Compound; Space group; Functional; Result
CrHf2S4; C2/m; r2SCAN; "Cr 3d PDOS at EF (states/eV/Cr atom) 0.41; Hf 5d PDOS at EF (states/eV/Hf atom) 0.58; S 3p PDOS at EF (states/eV/S atom) 0.087"
Mg3Ru2ZnSn3; P-62m; r2SCAN; "Ru 4d PDOS at EF (states/eV/Ru atom) 0.64; Zn 3d PDOS at EF (states/eV/Zn atom) 0.006; Sn 5s PDOS at EF (states/eV/Sn atom) 0.045; Sn 5p PDOS at EF (states/eV/Sn atom) 0.20"